Simulation summary

| Crystal | Space group | Theory | Unit cell volume (16 atoms) [Å³] |
|---|---|---|---|
| BiIn2Sb | I-42d, No. 122 | r2SCAN+rVV10 | 579.4 |